First-principles data

* PuBr2Cl2 [Cmmm]: r2SCAN+rVV10 spin splitting between the valence band edges 0.41 eV, opposite-spin conduction band edge above the CBM 1.29 eV
* Ag1 Cl6 Np1 Tl1 [P-31c, #163]: r2SCAN+U spin splitting between the valence band edges 0.04 eV, opposite-spin conduction band edge above the CBM 0.69 eV
* K2EuMgSb2 [Pmc21]: r2SCAN+rVV10 spin splitting between the valence band edges 0.96 eV, opposite-spin conduction band edge above the CBM 0.06 eV
* double perovskite CaFeTi2O6: r2SCAN+U spin splitting between the valence band edges 0.40 eV, opposite-spin conduction band edge above the CBM 0.07 eV
* Cs1 O8 Pd1 Tc2 [C2/m, #12]: r2SCAN spin splitting between the valence band edges 0.43 eV, opposite-spin conduction band edge above the CBM 0.59 eV
* C16H22CuN4O10 [P-1, #2]: r2SCAN+rVV10 spin splitting between the valence band edges 0.23 eV, opposite-spin conduction band edge above the CBM 0.92 eV
* Ac1 Cs2 S4 U1 [P2/m, #10]: r2SCAN+rVV10 spin splitting between the valence band edges 2.67 eV, opposite-spin conduction band edge above the CBM 0.20 eV
* F6 Np1 V1 [Fm-3m, #225]: r2SCAN+U spin splitting between the valence band edges 5.21 eV, opposite-spin conduction band edge above the CBM 0.45 eV
* F6 Li1 Rb2 Yb1 [Fm-3m, #225]: r2SCAN spin splitting between the valence band edges 0.93 eV, opposite-spin conduction band edge above the CBM 4.95 eV
* Na2NiMn2O6 [C2/m]: r2SCAN+U spin splitting between the valence band edges 0.54 eV, opposite-spin conduction band edge above the CBM 0.89 eV
* Na2Pt3O8 [C2/m]: r2SCAN spin splitting between the valence band edges 0.22 eV, opposite-spin conduction band edge above the CBM 1.79 eV
* C9H12Cl2CuN4 [P-1]: r2SCAN+rVV10 spin splitting between the valence band edges 0.28 eV, opposite-spin conduction band edge above the CBM 1.88 eV
* Br8 Fe2 Mg1 Rb1 [P1, #1]: r2SCAN+U+rVV10 spin splitting between the valence band edges 0.60 eV, opposite-spin conduction band edge above the CBM 2.05 eV